Calculated properties

Compound & Symmetry & Case & Method & Energy relative to the Fm-3m ordering [meV atom⁻¹] \\
\hline
TiCu2Al & P4/mmm, tetragonal & P4/mmm-ordered, unlike-pair fraction 33% & SevenNet-l3i5 (machine-learned potential) & 95.23 \\